formula; method; remark; computed energy gap of the insulator [eV]
a-Hf0.7Ga0.3O1.85 on SiGe3; dielectric-dependent PBE0; "a learned potential made the glass; this method failed its lab check"; 5.968
a-Si0.9Sc0.1O1.95 on GaN; dielectric-dependent PBE0; a learned potential made the glass; 9.13
a-Ti0.7Zr0.3O2 on InSb; dielectric-dependent PBE0; "a learned potential made the glass; this method failed its lab check"; 4.610
amorphous Al2Si2O7 on Si; dielectric-dependent PBE0; "a learned potential made the glass; this method failed its lab check"; 8.555
amorphous Al0.7Si0.3O0.66N0.66 on GaN; dielectric-dependent PBE0; a learned potential made the glass; 5.373
a-SiTiO4 on InGaP2; dielectric-dependent PBE0; "a learned potential made the glass; this method failed its lab check"; 6.579
a-Ho2Si2O7 on Si; dielectric-dependent PBE0; "a learned potential made the glass; this method failed its lab check; 4f levels left out"; 7.300
a-Sc0.7Ge0.3O1.65 on GaN; dielectric-dependent PBE0; a learned potential made the glass; 5.982
a-Hf2Ta2O9 on 4H-SiC; dielectric-dependent PBE0; a learned potential made the glass; 5.877